First-principles data

At the r²SCAN level, B11 TiAu (T = 600 K) shows a median MFP of heat-carrying phonons of 27 nm, a median velocity of the phonons responsible for heat conduction of 2.0 km/s and a median lifetime of heat-carrying phonons of 13 ps.

According to r²SCAN, fergusonite NbErO₄ (at 600 kelvin) has a median MFP of heat-carrying phonons of 7.6 nm, a median velocity of the phonons responsible for heat conduction of 2.8 km/s and a median lifetime of heat-carrying phonons of 2.4 ps.

At the r2SCAN+rVV10 level, Ba2YGaTe5 in Cmc21 (at 300 K) shows a median MFP of heat-carrying phonons of 23 nm, a median velocity of the phonons responsible for heat conduction of 1.4 km/s and a median lifetime of heat-carrying phonons of 14 ps.

According to r²SCAN, monoclinic Ca$_2$BiAlO$_6$ (calcium bismuth aluminum oxide) in P2$_1$/c (T = 600 K) has a median MFP of heat-carrying phonons of 13 nm, a median velocity of the phonons responsible for heat conduction of 3.4 km/s and a median lifetime of heat-carrying phonons of 3.3 ps.

According to r2SCAN+rVV10, Cs2Ni3S4 in P63/mmc (at 300 K) has a median MFP of heat-carrying phonons of 26 nm, a median velocity of the phonons responsible for heat conduction of 2.1 km/s and a median lifetime of heat-carrying phonons of 11 ps.

According to r²SCAN, La₂NTeF in No. 119 (at 600 kelvin) has a median MFP of heat-carrying phonons of 7.4 nm, a median velocity of the phonons responsible for heat conduction of 2.2 km/s and a median lifetime of heat-carrying phonons of 3.4 ps.

According to r2SCAN+U, monoclinic SrFe$_3$(P$_2$O$_7$)$_2$ in P2$_1$/c (T = 600 K) has a median MFP of heat-carrying phonons of 11 nm, a median velocity of the phonons responsible for heat conduction of 3.1 km/s and a median lifetime of heat-carrying phonons of 3.3 ps.

At the r²SCAN level, rhombohedral Sc$_3$GaO$_6$ (scandium gallium oxide) in R$\bar{3}$ (T = 300 K) shows a median MFP of heat-carrying phonons of 63 nm, a median velocity of the phonons responsible for heat conduction of 4.2 km/s and a median lifetime of heat-carrying phonons of 14 ps.